| Compound | Symmetry | Method | Result |
|---|---|---|---|
| La2Fe5Si4 (lanthanum iron silicide) | Fmmm | r²SCAN | ρλ product along the least favorable axis 58.1 ×10⁻¹⁶ Ω m²; charge-current spin polarization P_j 29 % |
| intermetallic CaPd2In7 | I4/mmm | r²SCAN | ρλ product along the least favorable axis 19.4 ×10⁻¹⁶ Ω m² |
| AgS4 | C2/m | r2SCAN+rVV10 | ρλ product along the least favorable axis 607 ×10⁻¹⁶ Ω m² |
| Sr4Sn2Bi5 | P2/m | r2SCAN+rVV10 | ρλ product along the least favorable axis 25.6 ×10⁻¹⁶ Ω m² |
| intermetallic Ag3Au | Pmmn | r²SCAN | ρλ product along the least favorable axis 10.2 ×10⁻¹⁶ Ω m² |
| ScPtGaSi (scandium platinum gallium silicide) | Amm2 | r²SCAN | ρλ product along the least favorable axis 25.6 ×10⁻¹⁶ Ω m² |
| Ti5Au2C3 (titanium gold carbide) | R-3m | r²SCAN | ρλ product along the least favorable axis 19.8 ×10⁻¹⁶ Ω m² |
| Sc2HfTiP4 | P2/m | r²SCAN | ρλ product along the least favorable axis 15.0 ×10⁻¹⁶ Ω m² |
| intermetallic W2RhPt5 | Amm2 | r²SCAN | ρλ product along the least favorable axis 43.7 ×10⁻¹⁶ Ω m² |
| Ti2WB6 | P6/mmm | r²SCAN | ρλ product along the least favorable axis 9.57 ×10⁻¹⁶ Ω m² |
| intermetallic MgCu3Al2 | P4/mmm | r²SCAN | ρλ product along the least favorable axis 12.5 ×10⁻¹⁶ Ω m² |
| Sr3Pd2Ga4 | C2/m | r²SCAN | ρλ product along the least favorable axis 27.4 ×10⁻¹⁶ Ω m² |
| BaAg6As2 (barium silver arsenide) | P4/mmm | r²SCAN | ρλ product along the least favorable axis 25.9 ×10⁻¹⁶ Ω m² |
| intermetallic IrAu2Zn3 | Cmmm | r²SCAN | ρλ product along the least favorable axis 16.1 ×10⁻¹⁶ Ω m² |
| intermetallic Sc8Zr4In | C2/m | r²SCAN | ρλ product along the least favorable axis 38.5 ×10⁻¹⁶ Ω m²; charge-current spin polarization P_j -3 % |
| Pd8Pt2Ga | C2/m | r²SCAN | ρλ product along the least favorable axis 12.0 ×10⁻¹⁶ Ω m² |